Computed values

## Cd6SnO8 in Fm-3m
DFT-r2SCAN results
shear modulus of elasticity: 50 GPa
Young's modulus E: 134 GPa

## Zr4C2SbP in No. 187
DFT-r2SCAN results
shear modulus of elasticity: 74.5 GPa
Young's modulus E: 193 GPa
negative ratio of transverse to axial strain: 0.30
calculated density: 6.65 g/cm^3
modulus of hydrostatic compression: 157 GPa
universal elastic anisotropy index: 0.95